{"formula": "Ba₂Cr₂CsH₁₁", "sg": "No. 139", "xc": "r²SCAN", "maximum spin moment within an atomic sphere [μB]": 2.14}
{"formula": "CrF₈Mn₂Sr", "sg": "No. 65", "xc": "r2SCAN+U", "maximum spin moment within an atomic sphere [μB]": 4.26}
{"formula": "Cl₆NiNp", "sg": "No. 162", "xc": "r2SCAN+U+rVV10", "maximum spin moment within an atomic sphere [μB]": 2.86}
{"formula": "Cr₂FeIr", "sg": "No. 71", "xc": "r²SCAN", "maximum spin moment within an atomic sphere [μB]": 2.92}
{"formula": "BiHf₂Ti₃", "sg": "No. 69", "xc": "r²SCAN", "maximum spin moment within an atomic sphere [μB]": 0.57}
{"formula": "BiFePd₆", "sg": "No. 225", "xc": "r²SCAN", "maximum spin moment within an atomic sphere [μB]": 3.61}